Computed values

Within r2SCAN, YbC6 [#194] (remark: metallic, and in good metals electrons carry most of the heat) is found to have a ratio of bulk to shear moduli (K/G) of 1.52, a longitudinal elastic wave velocity (vl) of 7.66 km/s, a transverse elastic wave velocity vt of 4.53 km/s, an average sound velocity of 5.02 km/s, a Debye temperature of 690 K and a theoretical minimum κL of 2.0 W/mK.
Within r2SCAN, Sc6InS3 [#11] (remark: metallic, and in good metals electrons carry most of the heat) is found to have a ratio of bulk to shear moduli (K/G) of 2.24, a longitudinal elastic wave velocity (vl) of 5.61 km/s, a transverse elastic wave velocity vt of 2.97 km/s, an average sound velocity of 3.32 km/s, a Debye temperature of 360 K and a theoretical minimum κL of 0.85 W/mK.